DFT results

When Co3O3(PO4) (space group R3m) is calculated with r2SCAN+U, the stiffness coefficient c11 is 193 GPa, the stiffness coefficient c12 is 116 GPa, the stiffness coefficient c13 is 141 GPa, the stiffness coefficient c33 is 293 GPa, the stiffness coefficient c44 is 77.2 GPa and the stiffness coefficient c14 is -11.4 GPa.
When Cu3(TeO3)Cl3 (space group P-1) is calculated with r²SCAN, the stiffness coefficient c45 is 6.0 GPa, the stiffness coefficient c46 is 0.6 GPa and the stiffness coefficient c56 is 2.2 GPa.
When TiRh6Ga (space group P4/mmm) is calculated with r²SCAN, the stiffness coefficient c11 is 418 GPa, the stiffness coefficient c12 is 119 GPa, the stiffness coefficient c13 is 200 GPa, the stiffness coefficient c33 is 344 GPa, the stiffness coefficient c44 is 161 GPa and the stiffness coefficient c66 is 55.6 GPa.
We ran r2SCAN+rVV10 on La4AuTe2Se (space group P2/m) and found that its stiffness coefficient c46 is 14.1 GPa.